Computed values

Crystal & Space group & Method & Remark & Result \\
\hline
CaNb4O11 & P6322 & r²SCAN & - & band gap pressure coefficient 16.9 meV/GPa; calculated dE_g/d ln V -2.97 eV; calculated rate of change of the minimum vertical gap with the natural logarithm of volume -3.10 eV; bulk modulus under hydrostatic loading 176 GPa \\
La$_4$FeSb$_2$S$_{10}$ & Pbcm, #57 & r²SCAN & - & band gap pressure coefficient -40.0 meV/GPa; calculated dE_g/d ln V 2.51 eV; calculated rate of change of the minimum vertical gap with the natural logarithm of volume 2.51 eV; logarithmic volume derivative of the magnetic moment 0.09; bulk modulus under hydrostatic loading 62.8 GPa \\
Sc$_2$CF$_2$ & R$\bar{3}$m, #166 & r2SCAN+rVV10 & - & band gap pressure coefficient -21.6 meV/GPa; calculated dE_g/d ln V 0.94 eV; calculated rate of change of the minimum vertical gap with the natural logarithm of volume 0.77 eV; bulk modulus under hydrostatic loading 43.4 GPa \\
Li$_6$WN$_4$ & P4$_2$/nmc, #137 & r²SCAN & - & band gap pressure coefficient 25.3 meV/GPa; calculated dE_g/d ln V -2.26 eV; calculated rate of change of the minimum vertical gap with the natural logarithm of volume -2.10 eV; bulk modulus under hydrostatic loading 89.4 GPa \\
MgTeO$_3$ & Pnma, #62 & r²SCAN & - & band gap pressure coefficient -7.0 meV/GPa; calculated dE_g/d ln V 0.66 eV; calculated rate of change of the minimum vertical gap with the natural logarithm of volume 0.96 eV; bulk modulus under hydrostatic loading 93.4 GPa \\
(C$_2$H$_5$N$_4$)(NO$_3$) & Cc, #9 & r2SCAN+rVV10 & - & band gap pressure coefficient -43.8 meV/GPa; calculated dE_g/d ln V 0.76 eV; calculated rate of change of the minimum vertical gap with the natural logarithm of volume 0.51 eV; bulk modulus under hydrostatic loading 17.3 GPa \\
C$_{14}$H$_{15}$NO$_3$S & P2$_1$, #4 & r2SCAN+rVV10 & - & band gap pressure coefficient -134 meV/GPa; calculated dE_g/d ln V 1.49 eV; calculated rate of change of the minimum vertical gap with the natural logarithm of volume 1.48 eV; bulk modulus under hydrostatic loading 11.1 GPa \\
C$_{10}$H$_8$I$_3$N$_2$Sb & P$\bar{1}$, #2 & r2SCAN+rVV10 & - & band gap pressure coefficient -181 meV/GPa; calculated dE_g/d ln V 2.16 eV; calculated rate of change of the minimum vertical gap with the natural logarithm of volume 1.86 eV; bulk modulus under hydrostatic loading 11.9 GPa \\
CuZnAuF6 & C2/c & r²SCAN & - & band gap pressure coefficient 9.3 meV/GPa; calculated dE_g/d ln V -0.52 eV; calculated rate of change of the minimum vertical gap with the natural logarithm of volume -0.52 eV; logarithmic volume derivative of the magnetic moment -0.04; bulk modulus under hydrostatic loading 55.7 GPa \\
NdCrTeO$_6$ & P$\bar{3}$1c, #163 & r2SCAN+U & 4f levels left out; 4f moments left out & band gap pressure coefficient 18.9 meV/GPa; calculated dE_g/d ln V -2.85 eV; calculated rate of change of the minimum vertical gap with the natural logarithm of volume -2.93 eV; logarithmic volume derivative of the magnetic moment 0.13; bulk modulus under hydrostatic loading 151 GPa \\
Pb3O5 & Cmce & r²SCAN & - & band gap pressure coefficient 28.0 meV/GPa; calculated dE_g/d ln V -2.94 eV; calculated rate of change of the minimum vertical gap with the natural logarithm of volume -2.95 eV; bulk modulus under hydrostatic loading 105 GPa \\
SiS$_2$ & P2$_1$/c, #14 & r2SCAN+rVV10 & - & band gap pressure coefficient -67.0 meV/GPa; calculated dE_g/d ln V 1.04 eV; calculated rate of change of the minimum vertical gap with the natural logarithm of volume 1.14 eV; bulk modulus under hydrostatic loading 15.5 GPa \\
MoCr$_2$Si$_6$ & C222, #21 & r²SCAN & - & band gap pressure coefficient 0.5 meV/GPa; calculated dE_g/d ln V -0.10 eV; calculated rate of change of the minimum vertical gap with the natural logarithm of volume -1.17 eV; bulk modulus under hydrostatic loading 215 GPa \\
ZnInGaTe$_2$Se$_2$ & C2, #5 & r2SCAN+rVV10 & - & band gap pressure coefficient 6.0 meV/GPa; calculated dE_g/d ln V -0.23 eV; calculated rate of change of the minimum vertical gap with the natural logarithm of volume -1.89 eV; bulk modulus under hydrostatic loading 37.7 GPa \\
SrTaF$_7$ & P2$_1$/m, #11 & r²SCAN & - & band gap pressure coefficient 1.8 meV/GPa; calculated dE_g/d ln V -0.11 eV; calculated rate of change of the minimum vertical gap with the natural logarithm of volume -0.33 eV; bulk modulus under hydrostatic loading 58.6 GPa \\
BSe & Fmm2, #42 & r2SCAN+rVV10 & - & band gap pressure coefficient -180 meV/GPa; calculated dE_g/d ln V 5.25 eV; bulk modulus under hydrostatic loading 29.3 GPa \\
scheelite-type NaReO$_4$ & - & r²SCAN & - & band gap pressure coefficient -70.7 meV/GPa; calculated dE_g/d ln V 2.29 eV; calculated rate of change of the minimum vertical gap with the natural logarithm of volume 2.29 eV; bulk modulus under hydrostatic loading 32.3 GPa \\
Rb$_2$Hg$_2$PdCl$_8$ & C2/m, #12 & r2SCAN+rVV10 & - & band gap pressure coefficient -53.2 meV/GPa; calculated dE_g/d ln V 0.98 eV; calculated rate of change of the minimum vertical gap with the natural logarithm of volume 0.94 eV; bulk modulus under hydrostatic loading 18.4 GPa \\
MgZn7O8 & Cm & r²SCAN & - & band gap pressure coefficient 12.7 meV/GPa; calculated dE_g/d ln V -1.86 eV; bulk modulus under hydrostatic loading 147 GPa \\
LiNbO3-type MgSnO$_3$ & - & r²SCAN & - & band gap pressure coefficient 45.6 meV/GPa; calculated dE_g/d ln V -7.99 eV; calculated rate of change of the minimum vertical gap with the natural logarithm of volume -8.02 eV; bulk modulus under hydrostatic loading 175 GPa \\
NdTaO$_4$ & P2/c, #13 & r²SCAN & 4f levels left out & band gap pressure coefficient 8.0 meV/GPa; calculated dE_g/d ln V -1.25 eV; calculated rate of change of the minimum vertical gap with the natural logarithm of volume -2.48 eV; bulk modulus under hydrostatic loading 156 GPa \\
LiSbF$_6$ & R$\bar{3}$, #148 & r²SCAN & - & band gap pressure coefficient 28.6 meV/GPa; calculated dE_g/d ln V -0.46 eV; calculated rate of change of the minimum vertical gap with the natural logarithm of volume -0.79 eV; bulk modulus under hydrostatic loading 16.0 GPa \\
Rb$_2$MnF$_6$ & P6$_3$mc, #186 & r2SCAN+U & - & band gap pressure coefficient 3.1 meV/GPa; calculated dE_g/d ln V -0.08 eV; calculated rate of change of the minimum vertical gap with the natural logarithm of volume -0.06 eV; logarithmic volume derivative of the magnetic moment 0.03; bulk modulus under hydrostatic loading 25.6 GPa \\
Hg$_2$TeO$_3$ & Pma2, #28 & r2SCAN+rVV10 & - & band gap pressure coefficient -162 meV/GPa; calculated dE_g/d ln V 3.26 eV; calculated rate of change of the minimum vertical gap with the natural logarithm of volume 3.39 eV; bulk modulus under hydrostatic loading 20.2 GPa \\